First-principles data

orthorhombic Ba3BP3O12 (Ibca) by r²SCAN -> heat capacity per unit mass at constant volume and 298 K 0.438 J/g·K
MoTeS on WS2 by r2SCAN+rVV10 with HSE06 band edges -> CBO (top layer − the bottom layer) -0.924 eV
monoclinic Pd8PTe2 (C2/m) by r²SCAN -> volume 16.5 A^3/atom
tetragonal LuWO4Br (P4/nmm) by r²SCAN -> mass per unit volume 5.73 g cm⁻³, atomisation energy per atom 6.26 eV/atom
crystalline CdMo on amorphous Al2O3 by r²SCAN (remark: a learned potential made the glass; this method failed its lab check) -> effective metal work function 3.696 eV
hexagonal Mg3S2Te (P63mc) by PBEsol -> elastic stiffness constant C13 36.05 GPa, elastic stiffness constant C33 64.90 GPa, elastic stiffness constant C44 12.92 GPa, ν_H 0.362, longitudinal sound velocity v_l (polycrystalline) 4.858 km s⁻¹, polycrystalline transverse sound velocity 2.258 km s⁻¹
WMo3Te2Se2S4 (P3m1) by r2SCAN+rVV10 -> G-modulus 35.4 GPa, elastic modulus (E) 86.8 GPa, Poisson coefficient 0.23, mass per unit volume 6.87 g cm⁻³, hydrostatic bulk modulus 40.2 GPa, A^U 4.1
orthorhombic barium metatantalate (BaTa2O6) (Pmma) by r²SCAN -> convex hull distance ΔE_hull 24 meV per atom, atomisation energy per atom 7.15 eV/atom, mass per unit volume 7.78 g cm⁻³, spin-orbit-corrected formation energy per atom -3.256 eV/atom; vs observed: BaTa2O6 (hexagonal, P6/mmm): density = 7.65 g/cm³ (experimental density)
monoclinic Cu11Al9 (C2/m) by r²SCAN -> ⟨q_Bader⟩(Cu) -1.23 e, ⟨q_Bader⟩(Al) 1.50 e
hexagonal ScRhGa (P-62m) by r²SCAN -> G-modulus 26.2 GPa, elastic modulus (E) 73.7 GPa, Poisson coefficient 0.41, mass per unit volume 7.19 g cm⁻³, hydrostatic bulk modulus 128 GPa, A^U 1.9
monoclinic Sc2Pd4Zn3 (C2/m) by r²SCAN -> stiffness coefficient c11 191 GPa, stiffness coefficient c12 119 GPa, stiffness coefficient c13 95.2 GPa, stiffness coefficient c22 159 GPa, stiffness coefficient c23 112 GPa, stiffness coefficient c33 186 GPa
tetragonal La3VN5 (I4/mcm) by r²SCAN -> net spin moment 0.11 μ_B/atom
SrTlAlSe4 (P4/nbm) by LAK (remark: doubtful: it includes the strain energy of another functional's geometry) -> formation energy from the elements -1.08 eV/atom
rhombohedral GaMo3O6 (R-3) by r²SCAN -> maximum local magnetic moment 0.48 μ_B, magnetization 0.00 T, energy of the lowest non-ferromagnetic order relative to the ferromagnetic state -49 meV per magnetic atom
AgSbSe2F6 (C2/c) by r²SCAN -> mass per unit volume 4.57 g cm⁻³
KLa(SO4)2·H2O (P3221) by r²SCAN -> formation energy from the elements -2.03 eV/atom
monoclinic Pb2BiFeO6 (C2/m) by r2SCAN+U -> nearest-neighbour bond length d(Fe–O) 1.99 Å, nearest-neighbour bond length d(Bi–O) 2.10 Å, nearest-neighbour bond length d(Pb–O) 2.57 Å
Sr3AlO4F (I4/mcm) by derived from diffusion Monte Carlo on cohesion (with LDA's fixed nodes) and from the RPA on formation and cohesion (on r2SCAN's orbitals) -> amount by which the random phase approximation underestimates the cohesive energy 0.24 eV/atom
4H-silicon carbide (P63mc), Li on the C site, on the 2a site, fractional coordinates 0, 0, 0.19 by HSE06 (remark: further charges may be stable) -> no-phonon line energy for electron trapping by the defect in charge state +2 1.68 eV, lattice reorganization energy λ (e⁻ capture, initial q = +2) 0.56 eV, mean phonon energy E_ph for capture of an electron by the +2 charge state 54 meV, HR factor S, lower limit (e⁻ capture, charge state +2) 10.4, classical electron capture barrier ΔE_b (initial charge +2) 0.56 eV, emission peak energy for radiative electron capture in charge state +2 1.12 eV
cubic ordered Sr0.25Ca0.75F2 (Pm-3m) by r²SCAN -> bandgap pressure coefficient α_P 63.7 meV/GPa, calculated change in band gap per unit volumetric strain -5.42 eV, calculated a_V (lowest direct gap) -5.42 eV, hydrostatic bulk modulus 85.1 GPa
hexagonal Li3Zn2Sn4 (P63/mmc), negative charge carriers (e⁻) by HSE06 + SOC -> thermoelectric power (TEP) at 600 K with doping of 1e+18 per cubic centimetre 13 μV K⁻¹, thermoelectric power (TEP) at 600 K with doping of 1e+19 per cubic centimetre 13 μV K⁻¹, thermoelectric power (TEP) at 600 K with doping of 1e+20 per cubic centimetre 13 μV K⁻¹, thermoelectric power (TEP) at 600 K with doping of 1e+21 per cubic centimetre 12 μV K⁻¹
monoclinic Cm6IrCl11 (C2/m) by r2SCAN+rVV10 -> formation energy from the elements -2.24 eV/atom
tetragonal BeAm2Si2O7 (P-421m) by HSE06 -> calculated VBM–CBM gap 1.50 eV
cubic CuRuO3 (Im-3) by HSE06 -> calculated VBM–CBM gap 0.00 eV
BaCo4InO7 (P1) by r2SCAN+U -> B/G 3.33, longitudinal speed of sound 5.62 km s⁻¹, transverse sound velocity 2.60 km s⁻¹, average speed of sound 2.93 km s⁻¹, Debye temp. 369 K, minimum lattice thermal conductivity κ_min 1.1 W/(m·K)
monoclinic Ca3Ga2N4 (C2/c), Ga self-interstitial by r2SCAN with HSE06 band edges -> number of unpaired spins in charge state +3 0.00, number of unpaired spins in charge state +1 0.00, number of unpaired spins in charge state -1 0.00, number of unpaired spins in charge state -2 1, number of unpaired spins in charge state -3 0.00
hexagonal LaAgSn (P63mc) by r²SCAN -> ρ × λ (worst axis) 370 ×10⁻¹⁶ Ω m²
Hf2RhGa2 (P4/mbm) by r²SCAN -> principal EFG component V_zz at the Hf site -14.0 ×10²¹ V/m², (V_xx − V_yy)/V_zz at the Hf site 0.36, magnitude of the Hf quadrupole coupling constant 1140 MHz, max. NQR freq. (Hf) 241 MHz, principal EFG component V_zz at the Rh site 2.70 ×10²¹ V/m², (V_xx − V_yy)/V_zz at the Rh site 0.00
Li2CdSiSe3Te (Cm), at 0.5 GPa by r2SCAN0 -> calculated min. direct gap 3.462 eV
rhombohedral ordered PtGa0.75Al0.25 (R3) by r²SCAN -> R at λ = 450 nm 52 %, R at λ = 550 nm 51 %, R at λ = 633 nm 47 %, R at λ = 650 nm 49 %
orthorhombic ordered BaHf0.75Ti0.25O3 (Amm2) by r²SCAN (remark: signs depend on the cell's orientation) -> d15 coefficient 3.3 pC/N, d24 coefficient 7.9 pC/N, d31 coefficient -1.8 pC/N, d32 coefficient 1.4 pC/N, d33 coefficient 3.7 pC/N
TaP(101)/MnO(100) by r2SCAN+rVV10 -> shortest interatomic distance across the interface 2.03 Å, interfacial dipole 1.52 eV